DFT results

crystal	space group	functional	result
low-temperature lawsonite CaAl2Si2O7(OH)2·H2O	Pna21	r2SCAN	3p-projected electron count per Al site in the occupied bands 0.7; DOS-weighted average of E − E_VBM over occupied Al 3p states -4.08 eV; 1s-projected electron count per H site in the occupied bands 0.4; DOS-weighted average of E − E_VBM over occupied H 1s states -6.46 eV; 3p-projected electron count per Si site in the occupied bands 0.9; DOS-weighted average of E − E_VBM over occupied Si 3p states -4.30 eV
Ba2PdAu3Ge4	P-4m2	r2SCAN	4s-projected electron count per Ge site in the occupied bands 1.7; barycentre of the filled part of the Ge 4s band referenced to the Fermi energy -8.37 eV; 4p-projected electron count per Ge site in the occupied bands 3.1; barycentre of the filled part of the Ge 4p band referenced to the Fermi energy -2.98 eV
intermetallic YAg2Sn2	P4/nmm	r2SCAN	4d-projected electron count per Y site in the occupied bands 2.0; barycentre of the filled part of the Y 4d band referenced to the Fermi energy -2.10 eV; 4d-projected electron count per Ag site in the occupied bands 9.8; barycentre of the filled part of the Ag 4d band referenced to the Fermi energy -5.37 eV; 5s-projected electron count per Sn site in the occupied bands 1.5; barycentre of the filled part of the Sn 5s band referenced to the Fermi energy -7.67 eV
B3N3Cl6	R3	r2SCAN+rVV10	2p-projected electron count per B site in the occupied bands 1.3; DOS-weighted average of E − E_VBM over occupied B 2p states -4.85 eV; 2p-projected electron count per N site in the occupied bands 3.7; DOS-weighted average of E − E_VBM over occupied N 2p states -5.20 eV; 3p-projected electron count per Cl site in the occupied bands 5.0; DOS-weighted average of E − E_VBM over occupied Cl 3p states -2.73 eV
SrVO3	I4/mcm	r2SCAN+U	3d-projected electron count per V site in the occupied bands 3.0; DOS-weighted average of E − E_VBM over occupied V 3d states -3.76 eV; 2p-projected electron count per O site in the occupied bands 5.1; DOS-weighted average of E − E_VBM over occupied O 2p states -3.62 eV
K2SiH5F	I4mm	r2SCAN	2p-projected electron count per F site in the occupied bands 5.7; DOS-weighted average of E − E_VBM over occupied F 2p states -5.13 eV
silver copper palladium fluoride (AgCuPdF6)	P42nm	r2SCAN+U	4d-projected electron count per Ag site in the occupied bands 9.5; barycentre of the filled part of the Ag 4d band referenced to the Fermi energy -2.14 eV; 3d-projected electron count per Cu site in the occupied bands 9.1; barycentre of the filled part of the Cu 3d band referenced to the Fermi energy -4.08 eV; 4d-projected electron count per Pd site in the occupied bands 8.1; barycentre of the filled part of the Pd 4d band referenced to the Fermi energy -2.66 eV
ZrPt2In7	I4/mmm	r2SCAN	4d-projected electron count per Zr site in the occupied bands 3.3; barycentre of the filled part of the Zr 4d band referenced to the Fermi energy -2.26 eV; 5d-projected electron count per Pt site in the occupied bands 9.0; barycentre of the filled part of the Pt 5d band referenced to the Fermi energy -3.81 eV; 5s-projected electron count per In site in the occupied bands 1.1; barycentre of the filled part of the In 5s band referenced to the Fermi energy -6.23 eV